B₂PbSe₄ (I422) | TASK (remark: doubtful) | conduction-band effective mass: 0.68 m_e
Ca₃Ga₄Ni₄ (I-43m) | r²SCAN | minimum nickel–gallium bond distance d_min: 2.32 Å | minimum calcium–gallium bond distance d_min: 3.01 Å
Sc2TeSe (R3m), R3m order with 40% unlike pairs | PBEsol | near-Fermi-level density of states (DOS, window half-width ≈ 0.4 eV): 0.454 states/eV per atom
AlBaCa (I4mm) | r²SCAN | ⟨q_Bader⟩(Ba): 0.84 e | ⟨q_Bader⟩(Ca): 0.99 e | ⟨q_Bader⟩(Al): -1.83 e
ordered MgTe₀.₅Se₀.₅ (R3m), Cu_Mg | r2SCAN+rVV10, against HSE06's band edges | donor level below the CBM: 2.50 eV | acceptor level above the VBM: 1.12 eV | deepest defect energy level (above the VBM or below the CBM, whichever is closer): 1.12 eV | defect PL peak position: 1.27 eV | classical capture barrier: 1.62 eV
Br₆CuHgTl₂ (C2/m) | r2SCAN+U+rVV10 | volume per atom: 30.6 Å3/atom
Al₁₂CuNi (R-3), -0.5% uniaxial strain along [11-20] | EAM (force field) | ΔE vs. the undeformed cell: 0.127 meV atom⁻¹ | uniaxial stress (tension positive): -0.519 GPa
Cu₄Ni₂Y (I4/mmm) | r²SCAN | absorption cross section per unit volume of a small sphere in water from 400 to 700 nm: 18 μm²/μm³ | absorption cross section per unit volume of a small sphere in water from 700 to 1350 nm: 4.7 μm²/μm³
HfTa2CN2 (Immm) | PBEsol | formation enthalpy: -1.19 eV per atom
CuGaPt₂Sr (I-4m2) | r²SCAN | minimum platinum–copper bond distance d_min: 2.54 Å | minimum platinum–gallium bond distance d_min: 2.54 Å | minimum strontium–platinum bond distance d_min: 3.26 Å
CaMg9Ag2 (I41/amd) | r²SCAN | volume per atom: 22.9 Å3/atom
Ag₂GePbS₄ (Ama2) | r²SCAN | band gap pressure coefficient: -121 meV/GPa | calculated hydrostatic deformation potential of the gap (dE_g/dlnV): 3.89 eV | bulk modulus under hydrostatic loading: 32.2 GPa
Rb2NpW3O12 (R-3m) | r²SCAN | size of the spin moment per neptunium atom with spin-orbit interaction included: 2.35 μB
Ba₂CuP₂Pd (P-6m2) | r²SCAN | bare Drude plasma energy: 3.29 eV | lowest bare plasma energy over all polarisations: 0.18 eV | energy of the lowest plasmon mode: 11.87 eV | percentage of solar radiation absorbed by an opaque slab: 60 % | fraction of daylight transmitted by a 10-nm-thick film: 49 % | spectral width of the indefinite-permittivity range: 0.43 eV
AsCuIn₂Te₂ (I-4m2) | r2SCAN+SOC (remark: The undoped crystal's own electrons and holes change the coefficient by 10 μV/K or more up to 10¹⁹ per cm³ at 300 K, up to 10¹⁹ at 600 K and up to 10²⁰ at 900 K, and the second set's often at heavier doping and lower temperature too. Those values, of which some even have their sign reversed, hang on the gap, and on giving electrons and holes the same relaxation time. r2SCAN usually makes a gap too narrow. HSE06 gives these bands a gap of 0.44 eV) | 600 K thermoelectric power (TEP) without doping: -75 μV/K | 900 K thermoelectric power (TEP) without doping: -88 μV/K
AlMoO₇V (Pnma), (100) surface plane, O-terminated, with MoO₂ beneath, from the bulk band edges | r²SCAN | surface ionization potential (IP): 8.99 eV
Cd₂S₃Zn (Imm2) | PBEsol | lowest optical phonon frequency at Γ (imaginary shown as negative): 54.19 cm⁻¹ | κl,avg (300 K): 10.91 W m⁻¹ K⁻¹ | mean κ_lat of the monoisotopic crystal at room temperature: 11.49 W m⁻¹ K⁻¹
LuPb (Cmcm) | PBEsol | near-Fermi-level density of states (DOS, window half-width ≈ 0.2 eV): 0.544 states/eV per atom | average electron speed at the Fermi level: 5.090 10⁵ m/s
Sb-Te glass (41 at.% Te, balance Sb) | r2SCAN+rVV10 (remark: a learned potential made the glass; this method failed its lab check; its conductivities tend to be low) | Allen-Feldman thermal conductivity at 100 K: 0.153 W m⁻¹ K⁻¹ | Allen-Feldman thermal conductivity at 150 K: 0.160 W m⁻¹ K⁻¹ | Allen-Feldman thermal conductivity at 200 K: 0.162 W m⁻¹ K⁻¹ | Allen-Feldman thermal conductivity at 250 K: 0.163 W m⁻¹ K⁻¹ | Allen-Feldman thermal conductivity at 400 K: 0.164 W m⁻¹ K⁻¹ | Allen-Feldman thermal conductivity at 500 K: 0.165 W m⁻¹ K⁻¹
Co₃MnO₈ (P6₃mc) | r2SCAN+U | in-plane (ab) electron effective mass: 13 m_e | electron mass parallel to the c-axis: 10 m_e
half-Heusler CuMgSn | r²SCAN | √⟨u²⟩ per Cartesian component for Mg at 298 K: 0.102 Å | √⟨u²⟩ per Cartesian component for Cu at 298 K: 0.090 Å | √⟨u²⟩ per Cartesian component for Sn at 298 K: 0.085 Å
C14 HfFe2 (P63/mmc) | r²SCAN | electronic density of states N(EF) with SO coupling: 0.51 per eV per atom | cohesive energy including spin-orbit coupling: 5.32 eV per atom
KI (110) [Fm-3m]/As₂Te₃ (001) [C2/m] interface | r2SCAN+rVV10 with HSE06 band edges | valence band offset Ev(KI) − Ev(As₂Te₃): -1.76 eV | conduction band offset Ec(KI) − Ec(As₂Te₃): 2.29 eV
BaSn₂SrTe₄ (P2/m) | OFR2 | volume per atom: 35.5 Å3/atom
double perovskite barium indium niobate, K_Ba | DD-RSH-CAM | (+1/0) level relative to the valence band maximum: 1.17 eV | (+1/0) level's depth below the conduction band minimum: 5.11 eV | (0/−1) level relative to the valence band maximum: 1.38 eV | (0/−1) level's depth below the conduction band minimum: 4.90 eV
CuDyPb (P6₃mc), (0001) surface plane, Cu-terminated, with Pb beneath and, on the other side, Dy-terminated, with Pb beneath | r²SCAN | mean surface energy γ: 1.47 J m-2 | average tensile surface stress (τ11 + τ22)/2: 0.5 N/m
As₂Ca (Pnma) | r²SCAN | interband ε2 at 0.5 eV: 7.1 | interband ε2 at 0.75 eV: 6.7 | interband ε2 at 1 eV: 8.5 | interband ε2 at 1.25 eV: 6.8 | interband ε2 at 1.5 eV: 7.5 | interband ε2 at 2 eV: 9.6
C₂₈H₂₄N₈O₁₀Zn (P-1) | r2SCAN+rVV10 | formation energy relative to the convex hull: 178 meV atom⁻¹ | cohesive energy of the solid: 5.15 eV per atom | ρ: 1.79 g cm⁻³
Ir₇Ru (Fm-3m) | r²SCAN | electronic density of states N(EF) with SO coupling: 0.85 per eV per atom | cohesive energy including spin-orbit coupling: 6.39 eV per atom
RuRhPt2Al4 (P4mm) | PBEsol+DMFT | long-time d-shell moment in the paramagnet (maximum over sites): 0.062 μB | maximum equal-time d-shell moment: 1.352 μB | ratio of the quasiparticle effective mass to the band mass: 1.053
BaLaMgNbO₆ (F-43m) | HSE06 | calculated band-gap energy: 4.77 eV
CoCr₂Ru (Immm) | r²SCAN | 44 component of the elastic stiffness tensor in Voigt notation: 64.3 GPa | 55 component of the elastic stiffness tensor in Voigt notation: 116 GPa | 66 component of the elastic stiffness tensor in Voigt notation: 126 GPa